Simulation summary

| Formula | Symmetry | System | Functional | Relative change in volume ΔV/V_0 [%] |
|---|---|---|---|---|
| ScInN2 | P4/mmm | at 12 GPa | DFT (PBEsol) | -5.310 |
| trigonal Al1 Ga1 P2 | #156 | at 8 GPa | DFT (PBEsol) | -7.588 |
| NaYS2 | R-3m | at 1 GPa | DFT (PBEsol) | -1.983 |
| zircon-type HfSiO4 | - | at 6 GPa | DFT (PBEsol) | -2.440 |
| tetragonal As1 B2 N1 | #115 | at 3 GPa | DFT (r2SCAN) | -1.408 |
| stishovite (SiO2) | P42/mnm | at 16 GPa | DFT (PBEsol) | -4.811 |
| rhombohedral perovskite LaAlO3 | - | at 1.5 GPa | DFT (PBEsol) | -0.749 |
| rhombohedral K1 S2 Y1 | #166 | at 6 GPa | DFT (PBEsol) | -9.606 |
| CaCN2 | R-3m | at 8 GPa | DFT (PBEsol) | -9.020 |
| trigonal S1 Te1 Zn2 | #156 | at 2 GPa | DFT (PBEsol) | -3.059 |
| alpha-LiAlO2 | R-3m | at 4.5 GPa | DFT (PBEsol) | -2.935 |
| rhombohedral As1 B2 Sb1 | #160 | at 4 GPa | DFT (PBEsol) | -3.092 |